Calculated properties

[r2SCAN] GeNiSiTi (No. 31): cell volume V = 108.9 Å³, number of formula units Z = 2